{"compound": "Ni2OSI2", "space_group": "Pmm2", "method": "DFT (LDA)", "remark": "doubtful: it relaxed to a cell whose proportions differ from the given one's by over 8%", "unit-cell volume (6 atoms) [Å³]": 112.2}
{"compound": "Ba3As2", "space_group": "P4/mbm", "method": "DFT-PBE", "unit cell volume (Z = 2) [Å³]": 363.3, "volume per atom [Å³]": 36.33}
{"compound": "Heusler Fe2MnSi", "method": "DFT-r2SCAN", "unit-cell volume [Å³]": 172.3, "number of formula units Z": 4, "volume per atom [Å³]": 10.77}
{"compound": "Hg4Cr2As3I3", "space_group": "Pm, #6", "method": "PET-OMat-S (machine-learned potential)", "unit-cell volume [Å³]": 398.7, "number of formula units Z": 1}
{"compound": "Ga3Bi5", "space_group": "P3m1, #156", "method": "r2SCAN+rVV10", "volume of the unit cell (80 atoms) [Å³]": 2606}
{"compound": "CrAlCl6", "space_group": "R-3, #148", "method": "DFT-PBEsol", "unit cell volume (hexagonal axes, 24 atoms) [Å³]": 476.3}
{"compound": "HfTa2Sn3", "space_group": "Amm2, #38", "method": "DFT-r2SCAN", "cell volume (132 atoms) [Å³]": 2743, "volume per atom [Å³]": 20.78}
{"compound": "La2PtPdAs2", "space_group": "P-6m2", "method": "DFT-PBEsol", "volume of the unit cell [Å³]": 130.6, "number of formula units Z": 1, "volume per atom [Å³]": 21.77}